According to r2SCAN, orthorhombic GeMoNbSi (Pmm2) has a volume of the unit cell of 128.0 Å³ and a number of atoms in the cell of 8.
At the r2SCAN level, tetragonal HHf2Sb2 (P-4m2) shows a volume of the unit cell of 95.20 Å³, a number of formula units Z of 1 and a volume per atom of 19.04 Å³.